r2SCAN+rVV10 run on Bi3InTe4 (space group Pm) finished: mean Bader charge (Bi) = 0.45 e, mean Bader charge (In) = 0.86 e, mean Bader charge (Te) = -0.55 e